First-principles data

When Co2SiGe (No. 8) is calculated with r2SCAN, the cell volume is 195.3 Å³, the number of formula units Z is 4 and the volume per atom is 12.20 Å³.

When Sc2Ir5GeB2 (No. 127) is calculated with PBE, the unit cell volume (20 atoms) is 272.6 Å³ and the volume per atom is 13.63 Å³.

When AsO2 (No. 53) is calculated with r2SCAN+D3(BJ), the unit cell volume (12 atoms) is 155.4 Å³.

When TcCl6 (No. 162) is calculated with r2SCAN+rVV10, the conventional cell volume (7 atoms) is 159.7 Å³.

We ran r2SCAN+rVV10 on YC (Pnma) and found that its cell volume V (Z = 16) is 536.3 Å³.

When CaAg2SnSe4 (No. 23) is calculated with r2SCAN+rVV10, the unit cell volume (16 atoms) is 415.4 Å³ and the volume per atom is 25.96 Å³.

We ran PET-OMat-S (machine-learned potential) on Fe9Al2Zn (P-3m1) and found that its unit-cell volume is 146.1 Å³ and its number of atoms in the cell is 12.

When AgNCO (P21/m) is calculated with HSE06+D3, the unit cell volume is 128.2 Å³ and the number of formula units Z is 2.

We ran r2SCAN on RbScSnO4 (No. 6) and found that its volume of the conventional unit cell is 116.7 Å³ and its number of formula units Z is 1.

When Ti4AuZn (P4/mmm) is calculated with LAK, the unit cell volume is 103.1 Å³ and the number of atoms in the cell is 6.

When BaMn2P2 (No. 139) is calculated with PBE, the cell volume V is 185.4 Å³ and the number of formula units Z is 2.

When NaMn3AlO8 (No. 166) is calculated with HSE06, the conventional cell volume (hexagonal axes) is 474.6 Å³, the number of atoms in the cell is 39 and the volume per atom is 12.17 Å³.

When Ca2ZrSnN4 (No. 10) is calculated with r2SCAN, the volume of the unit cell is 106.4 Å³ and the number of atoms in the cell is 8.

When As2O2Se (No. 139) is calculated with MS0, the volume of the unit cell (10 atoms) is 141.7 Å³.

When La2Ag2O5 (No. 12) is calculated with HSE06, the volume of the unit cell is 273.5 Å³, the number of atoms in the cell is 18 and the volume per atom is 15.19 Å³.

When Mg2AsI6Br (No. 2) is calculated with HSE06, the unit-cell volume (20 atoms) is 886.2 Å³ and the volume per atom is 44.31 Å³.